Computed values

## Sr3Ca2Pd2 in C2/m
r2SCAN results
E_above_hull: 29 meV/atom
atomisation energy per atom: 2.95 eV atom⁻¹
electronic DOS g(EF): 0.43 per eV per atom
bare Sommerfeld coefficient: 7.14 mJ/(mol K²)
calculated density: 3.83 g/cm3

## ZnBeSe2 in P-4m2
r2SCAN results
S_vib at 50 K: 11.2 J/(mol K)
S_vib at 100 K: 36.8 J/(mol K)
S_vib at 200 K: 81.6 J/(mol K)
S_vib at 298 K: 114.8 J/(mol K)
S_vib at 600 K: 180.0 J/(mol K)
S_vib at 1000 K: 229.6 J/(mol K)

## Zr13Pt2 in P-1
r2SCAN results
E_above_hull: 68 meV/atom
atomisation energy per atom: 5.96 eV atom⁻¹
electronic DOS g(EF): 1.00 per eV per atom
bare Sommerfeld coefficient: 35.6 mJ/(mol K²)
calculated density: 7.90 g/cm3
heat of formation with spin-orbit effects included: -0.268 eV atom⁻¹

## TiTa15Fe32Al16 in Im-3m, double counting: fixed, bands: r2scan, kelvin: 600
r2SCAN+DMFT at 600 K with a fixed double counting results
DMFT magnetic-ion character of the band-edge states (lesser of the two edge values, 0 if there is no gap or a broad band defines it): 0.00 %
electronic heat capacity coefficient by DMFT: 32 mJ/(mol K²)